DFT results

crystal  space group  case  functional  remark  result
hexagonal Pd₂ZrAl  P6₃/mmc  -  r²SCAN  -  nearest neighbours (Pd–Al) 2.58 Å; nearest neighbours (Pd–Zr) 2.85 Å
tetragonal RuRh₄Ga₅  P4/mmm  -  r²SCAN  -  absorption of a small sphere in water (400 to 700 nm) 15 μm²/μm³; absorption of a small sphere in water (700 to 1350 nm) 6.9 μm²/μm³
(11-20) hexagonal CaCuSb surface  P6₃/mmc  film thickness 4.4 Å  HSE  -  calculated smallest direct gap 1.617 eV
triclinic HHgCl₃  P-1  pressurized to 3 GPa  rVV10  -  lowest optical phonon at the zone centre (negative if imaginary) 23.21 cm⁻¹
tetragonal Sr₂GaAl₇  P-4m2  -  r²SCAN  -  states at the Fermi level 0.22 per eV per atom
hexagonal Ti₄GaSiN₂  P-6m2  -  r²SCAN  -  elastic constant (C11) 313 GPa; elastic constant (C12) 92.0 GPa; elastic constant (C13) 124 GPa; elastic constant (C33) 328 GPa; elastic constant (C44) 144 GPa
trigonal SrCaNI  P-3m1  -  GGA-PBEsol  -  lowest optical phonon at the zone centre (negative if imaginary) 49.12 cm⁻¹
La6Pt13Al4  Im-3m  -  r²SCAN  -  permittivity at 633 nm (ε1) -4.4; permittivity at 633 nm (ε2) 19
hexagonal BaCdOS  P6₃mc  -  r²SCAN  -  bulk modulus 56 GPa
HfZrIn2  P4/mmm  -  r²SCAN  -  elastic constant (C11) 184 GPa; elastic constant (C12) 54.8 GPa; elastic constant (C13) 75.5 GPa; elastic constant (C33) 155 GPa; elastic constant (C44) 83.9 GPa; elastic constant (C66) 35.4 GPa
melt-quenched amorphous In₀.₇₉Sn₀.₁₅Zn₀.₀₆O₁.₅₄  -  -  r2SCAN+rVV10  a learned potential made the glass  density 6.895 g/cm³; Young's modulus 114.008 GPa; mean coordination of the cations 5.685; mean bond length 2.147 Å; formation energy -1.772 eV/atom
monoclinic PdSbSe₄  C2/m  -  r2SCAN+rVV10  -  interband ε2 (3 eV) 13; interband ε2 (5 eV) 8.5
monoclinic Li₂PaTaO₆  P2₁/c  -  r²SCAN  -  calculated least direct gap 3.58 eV; calculated band gap with spin-orbit coupling 3.39 eV
YbCO3  Pmmn  -  r²SCAN  -  electron density of states mass 6.4 m_e; effective density of conduction states at 300 K 4e+20 per cm³; distance to the next conduction band 0.00 eV; distance to the next valence band 0.00 eV
ZrMo₂ (111) [Fd-3m] on HfS₂ (0001) [P-3m1]  -  -  r2SCAN+rVV10  -  shortest distance across 2.43 Å; interface dipole -1.76 eV
tetragonal ScHfZn₂  P4/mmm  -  r²SCAN  -  plasma frequency 3.43 eV; rms Fermi velocity 3.38 ×10⁵ m/s; resistivity times mean free path 16.3 ×10⁻¹⁶ Ω m²; lowest plasma frequency 3.27 eV; highest plasma frequency 3.51 eV; resistivity times mean free path along best axis 15.7 ×10⁻¹⁶ Ω m²